Computed values

Formula & Symmetry & Functional & Real part of the dielectric function at 633 nm & Optical dielectric constant (imaginary part, 633 nm) \\
\hline
Zr$_4$O & Pm-3m, no. 221 & r2SCAN & -3.8 & 30 \\
PtAuSb$_4$ & P2$_1$/c, no. 14 & r2SCAN & 6.3 & 34 \\
Sr2TlSi2 & Cmmm & r2SCAN & -0.32 & 11 \\
SrCaMg$_2$Ag$_4$ & R-3m, no. 166 & r2SCAN & -11 & 5.8 \\
Y2Zn15Ga2 & R-3m & r2SCAN & 2.3 & 36 \\
NiIr$_2$Ge$_3$ & R-3c, no. 167 & r2SCAN & -8.7 & 17 \\
ScTi$_3$Sn$_2$N$_2$ & P3m1, no. 156 & r2SCAN & 0.57 & 19 \\
TlCePdSe$_3$ & P2$_1$/m, no. 11 & r2SCAN+rVV10 & 7.8 & 7.3 \\
Ba$_2$Pt$_4$Zn$_3$Ga & P-4m2, no. 115 & r2SCAN & -8.9 & 16 \\
La$_2$PdSn & Amm2, no. 38 & r2SCAN & -0.23 & 17 \\
ScRu$_5$Ga$_6$ & Immm, no. 71 & r2SCAN & 1.9 & 19 \\
Nb$_6$MoCo & I4/mmm, no. 139 & r2SCAN & -7.6 & 30 \\
Mo2Cr3C2 & C2/m & r2SCAN & 3.1 & 33 \\
YMgPt$_2$P$_2$ & P6$_3$/mmc, no. 194 & r2SCAN & -5.4 & 9.8 \\
Fe$_2$Co$_2$Ni$_2$GaAl & P-4m2, no. 115 & r2SCAN & -1.6 & 18 \\
TiSbS$_2$ & R-3m, no. 166 & r2SCAN & -5.5 & 11 \\
Zr$_2$CuAu & Pmma, no. 51 & r2SCAN & 11 & 23 \\
Ti$_5$VMn$_4$ & P4/mmm, no. 123 & r2SCAN & 3.3 & 16 \\
SrLaIr & P2$_1$/m, no. 11 & r2SCAN & 1.1 & 8.7 \\
MgPd$_4$Sn$_2$ & R-3m, no. 166 & r2SCAN & -7.7 & 4.5 \\
Ti2Co & Cmcm & r2SCAN & 4.7 & 23 \\
Lu3Ni6Si2 & Im-3m & r2SCAN & -13 & 31 \\
TiPd2Cu & Pmmn & r2SCAN & 4.1 & 29 \\
ZrNbSi & I4/mmm, no. 139 & r2SCAN & 0.51 & 26 \\